crystal  space group  system  method  remark  result
intermetallic SrZnGa (11-20) surface  P6_3/mmc  9.1 Å film  hybrid DFT (HSE06)  doubtful  N(E) within ~0.2 eV of EF 0.713 states/eV per atom
InOCl on PtSSe  -  -  r2SCAN+rVV10 with HSE06 band edges  this method failed a lab check: barrier for holes  band offset VBM(PtSSe) − VBM(InOCl) 2.68 eV
Hf2NbTiN4 (hafnium niobium titanium nitride)  Pmm2  -  optB86b-vdW  -  N(E) within ~0.2 eV of EF 0.358 states/eV per atom
ordered Ba0.75Sr0.25Mg  P4/mmm  -  DFT-PBEsol  -  volume per atom 38.2 Å^3/atom
Rb4AgAuAs2 (rubidium silver gold arsenide)  C2/m  -  hybrid DFT (HSE06)  -  theoretical Eg (direct) 1.68 eV; theoretical band gap including spin-orbit coupling 1.63 eV; theoretical SOC-corrected minimum direct gap 1.63 eV
MnGe2 (manganese germanide)  I4/mcm  -  DFT (r2SCAN)  -  absolute value of the nuclear quadrupole coupling constant of germanium 58.0 MHz; Ge NQR frequency ν_NQR (highest line) 9.66 MHz
intermetallic TiCu2Al3  Cmmm  -  DFT (r2SCAN)  -  theoretical VBM–CBM gap 0.00 eV
MgCd2AsClI2  Pm  -  DFT (r2SCAN)  -  conduction-band effective mass 0.24 m0
Nb2Ir2InSb  I-42d  -  DFT (r2SCAN)  -  rms vibrational amplitude of niobium in the c direction at 298 K 0.058 Å; rms vibrational amplitude of niobium in a direction perpendicular to c at 298 K 0.058 Å; rms vibrational amplitude of iridium in the c direction at 298 K 0.059 Å; rms vibrational amplitude of iridium in a direction perpendicular to c at 298 K 0.059 Å; rms vibrational amplitude of indium in the c direction at 298 K 0.066 Å; rms vibrational amplitude of indium in a direction perpendicular to c at 298 K 0.067 Å
CeSe4Br6  P-1  -  r2SCAN+rVV10  -  mean Ce Bader volume 18.8 Å3; mean Se Bader volume 26.4 Å3; mean Br Bader volume 37.7 Å3
Ba2CaGa2As4 (barium calcium gallium arsenide)  C2/m  -  r2SCAN+rVV10  -  centroid of the occupied As 4s PDOS (E_VBM = 0) -10.24 eV; number of electrons in occupied 4p states per As atom 4.3; centroid of the occupied As 4p PDOS (E_VBM = 0) -2.20 eV
low clinoenstatite MgSiO3  -  small hole polaron  DFT (r2SCAN)  -  trapping energy 1.08 eV; trap level above the valence band edge 2.53 eV; energy cost of the lattice distortion 1.45 eV; migration barrier 0.43 eV